Computed values

DFT-LDA gives In2AlGaTe2Se2 [P1] a unit cell volume of 216.1 Å³ and a number of formula units Z of 1.